Calculated properties

CrIn₂SbO₈ (space group Cmmm) was studied in PBEsol, where its net moment equals 0.08 μB/atom.